Computed values

With HSE06, with r²SCAN's spin-orbit correction, we obtain for CuZn2GaTe4 [I-42m] a calculated energy gap of the photodiode's absorbing layer of 1.50 eV.

With HSE06, with r²SCAN's spin-orbit correction, we obtain for cubic BaZrO3 [Pm-3m, #221] (wavelength: 193, thickness: 2000, diameter: 80, bias: 5, gap: HSE06, bands: semilocal) a calculated energy gap of the photodiode's absorbing layer of 4.68 eV.

With HSE06, with r²SCAN's spin-orbit correction, we obtain for tetragonal ordered ZnTe0.5S0.5 [I-42d, #122] (wavelength: 405, thickness: 500, diameter: 20, bias: 1.2, gap: HSE06, bands: semilocal) a calculated energy gap of the photodiode's absorbing layer of 2.30 eV.

With HSE06, with r²SCAN's spin-orbit correction, we obtain for monoclinic HfW2O8 [C2/m, #12] (wavelength: 193, thickness: 1200, diameter: 40, bias: 3, gap: HSE06, bands: semilocal) (remark: relaxed again to a c axis 8% shorter than its try's) a calculated energy gap of the photodiode's absorbing layer of 4.68 eV.

Calculations on LaLuO3 [Pnma] with HSE06, with r²SCAN's spin-orbit correction yield a calculated energy gap of the photodiode's absorbing layer of 6.16 eV.